U3Si (space group I4/mcm) / optB86b-vdW / spin moment of U: 0.00 μB